[PET-OMat-S (machine-learned potential)] Mg2ScWO6 [R3], R3 order with 75% unlike pairs: energy relative to the R3 ordering with 100% unlike pairs = 7.392 meV per atom